Computed values

## Sr₂GeSe₄ (space group Ama2), Li(Sr) defect, Wyckoff site 4b, x = 0.25, y = 0.19, z = 0.45, growth conditions minimizing the defect formation energy
r²SCAN+rVV10 with HSE06 band edges results
remark: further charges may be stable
formation energy with Fermi level in mid gap: 0.24 eV

## Sr₉Cu₂Zn₄O₁₄ (space group C2/m), La(Sr) defect, most favourable growth environment for this defect, position 4i, (x, y, z) = (0.19, 0, 0.73)
r²SCAN with HSE06 band edges results
formation energy with Fermi level in mid gap: 0.33 eV

## orthorhombic LaTaO₄, Hᵢ defect, growth conditions giving the lowest defect formation energy
r²SCAN with HSE06 band edges results
remark: The perfect crystal gains by a distortion that a defect or a carrier set off in another calculation, so it is probably unstable at 0 K, and these numbers are for the undistorted form
formation energy with Fermi level in mid gap: 0.38 eV

## Bi₂Te₃ (space group C2/m), O(Te) defect, most favourable growth environment for this defect, position 4i, (x, y, z) = (0.36, 0, 0.5)
r²SCAN+rVV10 with HSE06 band edges results
formation energy with Fermi level in mid gap: 0.94 eV

## rhombohedral Sb2Te3 (space group R-3m), I on Te's site, site 6c at 0 0 0.21, in the growth that favours it most
r²SCAN+rVV10 with HSE06 band edges results
remark: further charges may be stable
formation energy with Fermi level in mid gap: 0.90 eV

## chalcopyrite GaAlAs₂ (space group I4̄2d), C(As) defect, growth conditions giving the lowest defect formation energy
r²SCAN with HSE06 band edges results
formation energy with Fermi level in mid gap: 1.20 eV

## rocksalt CaO, Cl(O) defect, growth conditions giving the lowest defect formation energy
r²SCAN with HSE06 band edges results
remark: further charges may be stable
formation energy with Fermi level in mid gap: 0.21 eV

## wurtz-kesterite Ag₂CdSnS₄, N(S) defect, Wyckoff site 2a, (x, y, z) = (0.86, 0.18, 0.5), atomic chemical potentials minimizing the defect formation energy
r²SCAN+rVV10 with HSE06 band edges results
formation energy with Fermi level in mid gap: 3.60 eV

## NaLiB₂N₂H₁₀ (space group P1̄), V(H) defect, 2i site, fractional coordinates 0.47, 0.59, 0.62, in equilibrium with the competing phases the host would decompose into
r²SCAN with HSE06 band edges results
remark: further charges may be stable
formation energy with Fermi level in mid gap: 1.00 eV

## YF3 (space group P-3c1), interstitial F, in the growth that favours it most
r²SCAN with HSE06 band edges results
formation energy with Fermi level in mid gap: -0.33 eV

## AgAl3As2Te2 (space group P-4m2), As on Te's site, in the growth that favours it most
r²SCAN+rVV10 with HSE06 band edges results
formation energy with Fermi level in mid gap: 0.27 eV

## Zn₂Ge₂AsP₃ (space group C2), Al(Zn) defect, growth conditions giving the lowest defect formation energy
r²SCAN with HSE06 band edges results
formation energy with Fermi level in mid gap: 0.56 eV